Mn₂Er₂O₇ (space group Fd3̄m) was studied in r²SCAN+U, where its Curie temperature (Tc) without the contribution of 4f moments equals 55 K, its mean-field ordering temperature excluding 4f moments equals 91 K, its θCW without 4f moments equals 91 K, its magnon bandwidth equals 22 meV, its spin-wave stiffness coefficient equals 27 meV Å² and its magnetic exchange stiffness (Aex) equals 0.54 pJ/m.